First-principles data

r2SCAN gives MgAg2Al2 [C2/m] a unit cell volume of 174.1 Å³, a number of atoms in the cell of 10 and a volume per atom of 17.41 Å³. HSE06 gives YScIn2N4 [Cmmm] a unit cell volume of 203.6 Å³ and a number of formula units Z of 2.